| crystal | functional | remark | vibrational entropy at 300 K [k_B per atom] | ZPE [meV/atom] |
|---|---|---|---|---|
| amorphous hafnium scandium aluminum oxynitride (Sc/(Hf+Sc+Al) = 0.28, Al/(Hf+Sc+Al) = 0.08, N/(N+O) = 0.22) | r2SCAN+rVV10 | a learned potential made the glass | 2.33 | 69.6 |